Task: estimate the r2SCAN meta-GGA result for CuNbO3 (space group R3c).
Answer: magnetic moment 0.00 μB/formula unit

Task: estimate the r2SCAN meta-GGA result for CuNiSi (space group Pnma, #62).
Answer: magnetic moment 0.00 μB/formula unit

Q: What does HSEsol give for TiZnCu$_2$S$_4$ (space group I$\bar{4}$2m, #121)?
A: The magnetic moment is 0.00 μB/formula unit.

Q: What does DFT (PBE) give for Co3Pd (space group Pmmm) (remark: another spin order may be lower)?
A: The magnetic moment is 5.49 μB/formula unit.

Q: What does r2SCAN meta-GGA give for V$_2$HfS$_2$Se$_4$ (space group P3m1, #156) (remark: another spin order may be lower)?
A: The magnetic moment is 2.10 μB/formula unit.

Task: estimate the r2SCAN+rVV10 result for NiSiO$_3$ (space group R$\bar{3}$, #148) (remark: other calculations of this phase find no net moment).
Answer: magnetic moment 2.0 μB/formula unit

Q: What does r2SCAN meta-GGA give for Si$_7$C (space group P$\bar{4}$3m, #215)?
A: The magnetic moment is 0.00 μB/formula unit.

Q: What does r2SCAN meta-GGA give for Sc$_2$Be$_{12}$Mg$_3$N$_{12}$ (space group P$\bar{3}$1m, #162)?
A: The magnetic moment is 0.00 μB/formula unit.

Q: What does r2SCAN+U give for Cr$_2$Ca$_3$O$_7$ (space group I4/mmm, #139)?
A: The magnetic moment is 0.00 μB/formula unit.

Task: estimate the HSE06 hybrid DFT result for Bi$_4$UY$_3$ (space group Pm$\bar{3}$m, #221) (remark: another spin order may be lower).
Answer: magnetic moment 3.04 μB/formula unit

Task: estimate the PBE+rVV10L result for In$_3$TiO$_6$ (space group R3, #146).
Answer: magnetic moment 0.49 μB/formula unit

Q: What does r2SCAN+rVV10 give for ZnBaS$_2$ (space group Pnma, #62)?
A: The magnetic moment is 0.00 μB/formula unit.

Task: estimate the r2SCAN meta-GGA result for PbPt$_2$Y$_2$ (space group P4/mbm, #127).
Answer: magnetic moment 0.00 μB/formula unit

Q: What does HSE06 hybrid DFT give for orthorhombic W$_3$Y$_2$O$_{12}$ (space group Pbcn, #60)?
A: The magnetic moment is 0.00 μB/formula unit.

Q: What does r2SCAN+rVV10 give for Cd$_2$OS (space group Pna2$_1$, #33)?
A: The magnetic moment is 0.00 μB/formula unit.

Q: What does r2SCAN meta-GGA give for CoMnTi$_2$ (space group P4/mmm, #123)?
A: The magnetic moment is 0.3 μB/formula unit.

Task: estimate the RPBE result for Ni$_3$Pt (space group C2/c, #15) (remark: another spin order may be lower).
Answer: magnetic moment 2.37 μB/formula unit

Q: What does r2SCAN+rVV10 give for Ba$_2$Si$_2$Te (space group I$\bar{4}$2d, #122)?
A: The magnetic moment is 0.00 μB/formula unit.

Q: What does r2SCAN meta-GGA give for Li13CuZr7N14 (space group P3)?
A: The magnetic moment is 0.00 μB/formula unit.

Q: What does r2SCAN meta-GGA give for TlGeTaO$_5$ (space group Pnma, #62)?
A: The magnetic moment is 0.00 μB/formula unit.

Task: estimate the r2SCAN meta-GGA result for ReIrSi2 (space group Fm-3m).
Answer: magnetic moment 0.00 μB/formula unit

Q: What does vdW-DF-cx+SOC give for V$_3$Se$_2$Te$_4$ (space group P$\bar{6}$m2, #187) (remark: another spin order may be lower)?
A: The magnetic moment is 2.64 μB/formula unit.

Task: estimate the r2SCAN meta-GGA result for BiLaCaSrO$_6$ (space group Pc, #7).
Answer: magnetic moment 0.00 μB/formula unit

Q: What does r2SCAN meta-GGA give for Be$_4$OF$_6$ (space group P2$_1$, #4)?
A: The magnetic moment is 0.00 μB/formula unit.

Q: What does r2SCAN+rVV10 give for Tl$_4$Cs$_2$Se$_3$ (space group C2/m, #12)?
A: The magnetic moment is 0.00 μB/formula unit.

Q: What does r2SCAN+U+rVV10 give for NiRb$_4$SbCl$_{12}$ (space group Cmmm, #65)?
A: The magnetic moment is 1.00 μB/formula unit.

Q: What does r2SCAN+rVV10 give for Sc$_2$SiTe$_5$ (space group P1, #1)?
A: The magnetic moment is 0.00 μB/formula unit.

Q: What does r2SCAN meta-GGA give for Ni$_2$Pt (space group Immm, #71)?
A: The magnetic moment is 2.00 μB/formula unit.

Q: What does mTASK give for FeO$_2$ (space group P4$_2$nm, #102)?
A: The magnetic moment is 0.00 μB/formula unit.

Q: What does r2SCAN+U give for V$_2$BeO$_2$F$_2$ (space group I4$_1$md, #109)?
A: The magnetic moment is 0.00 μB/formula unit.

Task: estimate the r2SCAN+rVV10 result for Hf$_8$MnTe$_6$ (space group Pmmn, #59).
Answer: magnetic moment 0.00 μB/formula unit

Task: estimate the r2SCAN+U result for Ag$_3$BiRu$_2$S$_6$O$_{24}$ (space group C2, #5).
Answer: magnetic moment 0.00 μB/formula unit